At the DFT-r2SCAN level, LiAlW2N4 (P-3m1) shows a formation energy of -0.91 eV per atom. At the DFT-PBEsol level, TiZrGe (R3m, rhombohedral) shows a formation energy of -0.27 eV per atom. According to DFT-r2SCAN, ordered Ge0.75Si0.25 (I-42d, tetragonal) has a formation energy of 0.01 eV per atom. At the r²SCAN+rVV10 level, AlMg2SbTe2 (Imm2, orthorhombic) shows a formation energy of -0.69 eV per atom.